DFT results

When Y<sub>2</sub>RuGa<sub>8</sub> in P4/mmm is calculated with r2SCAN meta-GGA (remark: metallic, and in good metals electrons carry most of the heat), the B/G is 1.60, the speed of sound (longitudinal) is 4.80 km/s, the transverse wave speed c<sub>T</sub> is 2.80 km/s, the v<sub>m</sub> is 3.10 km/s, the T<sub>Debye</sub> is 350 K and the amorphous limit of the lattice thermal conductivity is 0.83 W/(m K).

When V<sub>2</sub>GaN in R-3m is calculated with r2SCAN meta-GGA, the electric field gradient V<sub>zz</sub> at V is -1.40 ×10²¹ V/m², the η<sub>Q</sub>(V) is 0.00, the magnitude of the V quadrupole coupling constant is 1.76 MHz, the highest V NQR frequency is 0.377 MHz, the electric field gradient V<sub>zz</sub> at Ga is -14.9 ×10²¹ V/m² and the η<sub>Q</sub>(Ga) is 0.00.

We ran r2SCAN meta-GGA on CaPd<sub>2</sub>Al<sub>3</sub> in P6/mmm and found that its Tc with μ* = 0.10 is 0.33 K and its Tc with μ* = 0.16 is 0.00 K.

We ran r2SCAN meta-GGA on intermetallic VMoCr2 in P4/mmm and found that its resistivity–mean free path product along the worst axis is 9.45 ×10⁻¹⁶ Ω m² and its spin polarization of the current is -24 %.

When MgTiSn<sub>4</sub> in I4/mcm is calculated with r2SCAN meta-GGA, the DOS at E<sub>F</sub> is 0.61 per eV per atom.

When ZrAu<sub>2</sub>Al in P6<sub>3</sub>/mmc ((0001) plane strained biaxially by -0.8%) is calculated with HSE06 hybrid DFT, the average DOS within approximately ±0.2 eV of the Fermi level is 0.374 states/eV per atom.

When jeppeite (K<sub>2</sub>Ti<sub>6</sub>O<sub>13</sub>) is calculated with r2SCAN shifted to the HSE06 gap, the direct optical absorption onset E<sub>onset</sub> at 1 μm⁻¹ is 4.56 eV, the calculated absorption onset energy minus bandgap is 0.07 eV, the direct optical absorption onset E<sub>onset</sub> at 10 μm⁻¹ is 4.72 eV, the direct optical absorption coefficient α at λ = 589 nm is 0.00 per μm and the ideal solar cell efficiency η (thickness L = 0.5 μm, direct absorption) is 0.0 %.

When CsCl-type PdIn is calculated with HSE06 hybrid DFT, the average DOS within approximately ±0.2 eV of the Fermi level is 0.264 states/eV per atom, the average v<sub>F</sub> is 13.00 10⁵ m/s and the energy difference ΔE with respect to the P213 phase is 8.59 meV/atom.

When lithium replacing silver in AgIn in P6/mmm (1 out of 18) is calculated with DFT (PBEsol), the substitution energy E<sub>sub</sub> is -0.56 eV.

When Hg<sub>2</sub>PuF<sub>8</sub> in C2 is calculated with r2SCAN meta-GGA, the formation energy relative to the convex hull is 34 meV/atom, the energy of cohesion is 3.64 eV atom⁻¹, the density is 8.00 g/cm³ and the formation energy per atom including spin-orbit coupling is -2.620 eV atom⁻¹.

When VWIrRh<sub>5</sub> in Amm2 is calculated with DFT (PBEsol), the formation energy from the elements is -0.38 eV atom⁻¹.

When the (10-11) surface of As2Se3 in P-3m1 (ending in As over 3 Se) is calculated with r2SCAN+rVV10, the surface energy is 0.25 J/m².

When LaZnGa in Imm2 is calculated with r2SCAN meta-GGA, the average DOS within approximately ±0.4 eV of the Fermi level is 0.513 states/eV per atom and the largest normal-mode wavenumber at the simulation cell's Brillouin-zone center is 186.9 cm-1.

Experimentally, Nb (Im-3m) has a C11 of 246.5 GPa (bcc, single crystal, 300 K, adiabatic), a C12 of 134.5 GPa (bcc) and a C44 of 28.7 GPa (bcc, 298 K). When Nb is calculated with BLYP (remark: from a calculation that gave no moduli), the elastic modulus C<sub>11</sub> is 220 GPa, the elastic modulus C<sub>12</sub> is 127 GPa, the elastic modulus C<sub>13</sub> is 127 GPa, the elastic modulus C<sub>33</sub> is 220 GPa, the elastic modulus C<sub>44</sub> is -0.1 GPa and the elastic modulus C<sub>66</sub> is -0.1 GPa.

When Ho(CH<sub>3</sub>ON)<sub>2</sub>(HCO<sub>2</sub>)<sub>3</sub> in C2 is calculated with r2SCAN meta-GGA, the Raman shift of the strongest line is 75 cm-1, the % of total integrated Raman intensity in the dominant peak is 8, the Raman scattering efficiency of the most intense mode is 52 ×10⁻⁹ per cm per sr, the summed Raman efficiency ΣS_i (all peaks) is 630 ×10⁻⁹ per cm per sr and the mean ε<sub>∞</sub> is 2.56.

When Cd3ZnTe4 in I-42m is calculated with MACE-MPA-0 (machine-learned potential), the atomic volume is 34.9 Å³ per atom.

We ran r2SCAN meta-GGA on InGaZnO<sub>4</sub> in R3m (+1.5% (10-10) biaxial strain, out-of-plane dimension fixed) (remark: doubtful) and found that its directionally averaged hole effective mass (harmonic mean) is 1.221 mₑ.

We ran r2SCAN meta-GGA on Ge<sub>7</sub>Se in P2/m (temperature: 300) (remark: without scattering by electrons) and found that its maximum directional lattice thermal conductivity at 300 K from the Boltzmann transport equation with r2SCAN is 18.07 W/(m K), its direction-averaged phonon thermal conductivity of the isotopically pure crystal at 300 K from the Boltzmann transport equation with r2SCAN is 12.01 W/(m K), its lattice thermal conductivity along the a axis at 300 K from the Boltzmann transport equation with r2SCAN is 10.19 W/(m K), its lattice thermal cond. κ<sub>latt</sub> ∥ b (T = 300 K, r2SCAN, Boltzmann eq.) is 18.07 W/(m K) and its c-axis κ<sub>lat</sub> at 300 K from first-principles Boltzmann transport (r²SCAN) is 4.74 W/(m K).

When Rb2Te in P63/mmc is calculated with r2SCAN meta-GGA, the net magnetic moment μ is 0.00 Bohr magnetons per atom.

We ran r2SCAN meta-GGA on LiScPu2O8 (lithium scandium plutonium oxide) in Cmmm and found that its m<sub>e</sub>* (DOS) is 8.3 mₑ, its effective density of states for electrons at T = 300 K is 6e+20 cm^-3, its energy of the next same-spin conduction band above the lowest conduction band is 0.11 eV, its effective mass of holes is 3.0 mₑ, its DOS effective mass m*<sub>DOS</sub> (holes) is 10 mₑ and its effective density of states for holes at T = 300 K is 8.4e+20 cm^-3.

We ran r2SCAN meta-GGA on Fe<sub>3</sub>Pd<sub>3</sub>Mn<sub>2</sub> in Pmmm ((001) plane strained biaxially by -0.8%) (remark: not the ground state) and found that its atomic volume is 14.0 Å³ per atom.

We ran r2SCAN+U on CaZnCo<sub>2</sub>F<sub>8</sub> in Cmmm and found that its atomic volume is 12.6 Å³ per atom.

When Fe(SeO<sub>4</sub>)F in C2/c (300 K) is calculated with r2SCAN+U, the median speed of heat-carrying phonons along the highest-κ direction is 2.6 km/s and the median lifetime of the phonons responsible for heat conduction along the easiest heat-flow direction is 5.6 ps.

When Pb<sub>2</sub>PaVO<sub>6</sub> in P2<sub>1</sub>/c is calculated with r2SCAN shifted to the HSE06 gap, the n(589 nm) nearly ⊥ ab is 2.38, the b-axis refractive index at 589 nm is 2.46 and the 589 nm refractive index along an indicatrix axis inclined at 8° to a is 2.47.

We ran r2SCAN+U+rVV10 on Mn<sub>2</sub>PdO<sub>6</sub> in C2/m and found that its net magnetic moment μ is 0.00 Bohr magnetons per atom.

In experiments on Na2SiO2(OH)2·4H2O (P-1), the density is 1.8 g/cm³. We ran r2SCAN+rVV10 on Na<sub>2</sub>SiO<sub>2</sub>(OH)<sub>2</sub>·4H<sub>2</sub>O in P-1 and found that its modulus of rigidity is 13.0 GPa, its Young's modulus (Y) is 35.1 GPa, its lateral contraction ratio ν is 0.35, its density is 1.82 g/cm³, its bulk modulus B is 37.6 GPa and its Ranganathan–Ostoja-Starzewski anisotropy index is 0.55.

When C8H20N6NiS2 in P-1 is calculated with r2SCAN+rVV10, the incompressibility is 16 GPa.

When BaSnTe3 in C2/m is calculated with r2SCAN+rVV10, the normalized first moment of the occupied Te 5s projected density of states about the VBM is -10.44 eV, the occupation n_5p per Te atom is 4.7 and the normalized first moment of the occupied Te 5p projected density of states about the VBM is -1.80 eV.

When V<sub>8</sub>Cr<sub>2</sub>Co in C2/m is calculated with r2SCAN meta-GGA, the PDOS(E<sub>F</sub>) of vanadium 3d orbitals per eV per atom of V is 0.80, the PDOS(E<sub>F</sub>) of chromium 3d orbitals per eV per atom of Cr is 0.52 and the PDOS(E<sub>F</sub>) of cobalt 3d orbitals per eV per atom of Co is 0.36.

We ran r2SCAN meta-GGA on Ti3Mo2Au in P4/mmm and found that its interband ε<sub>2</sub> at 3 eV is 17 and its interband ε<sub>2</sub> at 5 eV is 12.

We ran HSE06 with spin–orbit coupling on WZ InP and found that its intrinsic Seebeck coefficient at 900 K with DOS scattering is -812 μV K⁻¹.

We ran r2SCAN meta-GGA on Ba<sub>4</sub>BiAsO in I4mm and found that its NLO coefficient d<sub>powder</sub> is 20.9 pm/V, its maximum SHG coefficient d for parallel pump and harmonic polarizations is 43.8 pm/V and its Miller's ratio is 0.057 pm/V.